First-principles data

PoSe2 (space group P-3m1, no. 164), temperature: 300, bands: hse06, carriers: electrons, doping: 19 by perturbation theory (r2SCAN) -> electronic permittivity, as AMSET was given it 18.0